alpha-alumina, complex formed by a substitutional C impurity at the Al site and a substitutional Cl impurity at the O site by DFT-HSE06 (remark: a lower state of C_Al–Cl_O(+3) may be missing; C_Al–Cl_O can rearrange into a lower defect; shallow levels aren't counted) -> most positive stable charge state 3 e
diamond cubic silicon (Fd-3m), N–vacancy pair by DFT-HSE06 (remark: shallow levels aren't counted) -> most positive stable charge state 1 e, most negative stable charge state -1 e
IGZO (P2/m), complex formed by a substitutional Al impurity at the Zn site and a missing Ga atom, ordered alloy structure by DFT-HSE06 (remark: the host may rearrange around Al_Zn–v_Ga(+1); Al_Zn–v_Ga can rearrange into a lower defect; shallow levels aren't counted) -> most positive stable charge state 1 e
HZO (Pc), complex formed by a substitutional Si impurity at the Hf site and a missing Hf atom, ordered alloy structure by DFT-HSE06 (remark: Si_Hf–v_Hf(+1) can rearrange into a lower defect; the host may rearrange around Si_Hf–v_Hf(+1); a lower state of Si_Hf–v_Hf(+1) may be missing; shallow levels aren't counted) -> most positive stable charge state 1 e